We ran r²SCAN+U on tavorite LiFe(SO4)F (P-1) and found that its isochoric heat capacity (50 K) is 24.0 J/(mol K), its isochoric heat capacity (100 K) is 61.6 J/(mol K), its isochoric heat capacity (200 K) is 110.4 J/(mol K), its isochoric heat capacity (298 K) is 138.4 J/(mol K), its isochoric heat capacity (600 K) is 176.0 J/(mol K) and its isochoric heat capacity (1000 K) is 189.6 J/(mol K).
We ran r²SCAN on Zr3Cu4Ge2 (P-62m, no. 189) and found that its vibrational entropy (50 K) is 19.8 J/(mol K), its vibrational entropy (100 K) is 87.3 J/(mol K), its vibrational entropy (200 K) is 206.1 J/(mol K), its vibrational entropy (298 K) is 288.0 J/(mol K), its vibrational entropy (600 K) is 440.1 J/(mol K) and its vibrational entropy (1000 K) is 553.5 J/(mol K).
When TiRuNiAl (F-43m, no. 216) is calculated with r²SCAN, the lowest optical phonon at the zone centre (negative if imaginary) is 200.9 cm⁻¹, the mean linear thermal expansion coefficient at 300 K is 8.006 10⁻⁶/K, the mean Grüneisen parameter at 300 K is 1.694, the heat capacity at constant pressure at 300 K is 92.80 J/(mol K) and the entropy at 298.15 K is 105.16 J/(mol K).
We ran r²SCAN on Ca3AuAl3Ge2 (P-62m) and found that its energy above hull is 0.0 meV/atom, its cohesive energy is 3.82 eV/atom, its states at Fermi level is 0.13 per eV per atom, its unenhanced Sommerfeld coefficient is 2.70 mJ/(mol K²), its density is 4.86 g/cm³ and its formation energy with spin-orbit coupling is -0.696 eV/atom.
When SrCa5Mg6 (Cmmm, no. 65) is calculated with r²SCAN, the energy above hull is 31 meV/atom, the cohesive energy is 1.94 eV/atom, the states at Fermi level is 0.79 per eV per atom, the unenhanced Sommerfeld coefficient is 22.3 mJ/(mol K²) and the density is 1.86 g/cm³.
When a (111)-oriented Ni6In2N surface (Fm-3m, no. 225) (8.7 Å film) is calculated with PBEsol+DMFT, the electronic heat capacity coefficient γ is 27.360 mJ/(mol K²).
When ordered Zr0.5Ti0.5PtPd2 (P4/mmm, no. 123) is calculated with PBEsol+DMFT, the electronic heat capacity coefficient γ is 3.000 mJ/(mol K²).
We ran r²SCAN+rVV10 on Sr2CuGa (R3m, no. 160) and found that its energy above hull is 22 meV/atom, its cohesive energy is 3.02 eV/atom, its states at Fermi level is 0.57 per eV per atom, its unenhanced Sommerfeld coefficient is 5.40 mJ/(mol K²) and its density is 3.92 g/cm³.
We ran r²SCAN on Y2Ir2Zn3 (C2/m, no. 12) and found that its energy above hull is 25 meV/atom, its cohesive energy is 4.49 eV/atom, its states at Fermi level is 0.46 per eV per atom, its unenhanced Sommerfeld coefficient is 7.63 mJ/(mol K²), its density is 9.73 g/cm³ and its formation energy with spin-orbit coupling is -0.638 eV/atom.
We ran r²SCAN on Pr2BiO2 (I4/mmm, no. 139) (remark: 4f levels left out) and found that its energy above hull is 0.0 meV/atom, its states at Fermi level is 0.14 per eV per atom, its unenhanced Sommerfeld coefficient is 1.65 mJ/(mol K²), its density is 7.52 g/cm³ and its formation energy with spin-orbit coupling is -2.776 eV/atom.
We ran PET-OMAD-S (machine-learned potential) on AgS2 (Pa-3, no. 205) and found that its lowest optical phonon at the zone centre (negative if imaginary) is 52.32 cm⁻¹, its mean linear thermal expansion coefficient at 300 K is 14.66 10⁻⁶/K, its mean Grüneisen parameter at 300 K is 1.475, its heat capacity at constant pressure at 300 K is 70.32 J/(mol K) and its entropy at 298.15 K is 107.94 J/(mol K).
When a-SiAlOxNy (Si:Al = 95:5, O:N = 63:37) is calculated with r²SCAN+rVV10 (remark: a learned potential made the glass), the vibrational entropy at 300 K is 1.48 k_B per atom and the zero-point energy is 107 meV/atom.